Calculated properties

We ran r²SCAN on CaLaNi in No. 63 and found that its R at λ = 450 nm is 50 %, its R at λ = 550 nm is 53 %, its R at λ = 633 nm is 59 % and its R at λ = 650 nm is 59 %. When HfIr2Si2 in No. 129 is calculated with r²SCAN, the R at λ = 450 nm is 46 %, the R at λ = 550 nm is 45 %, the R at λ = 633 nm is 48 % and the R at λ = 650 nm is 49 %. When MgRu3B4 in Cmcm is calculated with r²SCAN, the R at λ = 450 nm is 48 %, the R at λ = 550 nm is 46 %, the R at λ = 633 nm is 47 % and the R at λ = 650 nm is 47 %. We ran r²SCAN on BaPd2Zn2 in No. 139 and found that its R at λ = 450 nm is 44 %, its R at λ = 550 nm is 59 %, its R at λ = 633 nm is 61 % and its R at λ = 650 nm is 61 %. When AuSb in No. 225 is calculated with r²SCAN, the R at λ = 450 nm is 82 %, the R at λ = 550 nm is 73 %, the R at λ = 633 nm is 79 % and the R at λ = 650 nm is 80 %. We ran r²SCAN on Sr2PdAg3Zn4 in No. 115 and found that its R at λ = 450 nm is 69 %, its R at λ = 550 nm is 75 %, its R at λ = 633 nm is 79 % and its R at λ = 650 nm is 79 %. When Ti4Mo2Si3C3 in No. 15 is calculated with r²SCAN, the R at λ = 450 nm is 46 %, the R at λ = 550 nm is 46 %, the R at λ = 633 nm is 50 % and the R at λ = 650 nm is 50 %. We ran r²SCAN on LaGa4 in No. 74 and found that its R at λ = 450 nm is 67 %, its R at λ = 550 nm is 72 %, its R at λ = 633 nm is 72 % and its R at λ = 650 nm is 73 %. We ran r²SCAN on Ti4Au2CN in No. 164 and found that its R at λ = 450 nm is 48 %, its R at λ = 550 nm is 49 %, its R at λ = 633 nm is 51 % and its R at λ = 650 nm is 51 %. When PtSbSe4 in No. 12 is calculated with r2SCAN+rVV10, the R at λ = 450 nm is 49 %, the R at λ = 550 nm is 44 %, the R at λ = 633 nm is 43 % and the R at λ = 650 nm is 42 %. We ran r²SCAN on TiCu2Al3 in No. 65 and found that its R at λ = 450 nm is 52 %, its R at λ = 550 nm is 48 %, its R at λ = 633 nm is 51 % and its R at λ = 650 nm is 52 %. We ran r²SCAN on Cu2AgZn in Cmcm and found that its R at λ = 450 nm is 63 %, its R at λ = 550 nm is 81 %, its R at λ = 633 nm is 89 % and its R at λ = 650 nm is 89 %.